Calculated properties

DFT-r2SCAN gives ZrNi2Pt [P4/mmm, no. 123] an interband ε2 (3 eV) of 30 and an interband ε2 (5 eV) of 8.4.